Simulation summary

SevenNet-0 (machine-learned potential) predicts that Ba9Ge4O in I4/m has a cell volume (28 atoms) of 1037 Å³. r2SCAN meta-GGA predicts that NNb₂Zr in P4/nmm has a cell volume (8 atoms) of 123.0 Å³. r2SCAN meta-GGA gives Ba₈F₄₀Rh₇Sb in P1̄ a cell volume (56 atoms) of 813.1 Å³. r2SCAN+rVV10 predicts that AlIn₂LiSb₂Te₂ in P4̄m2 has a cell volume (Z = 1) of 257.2 Å³ and a volume per atom of 32.15 Å³.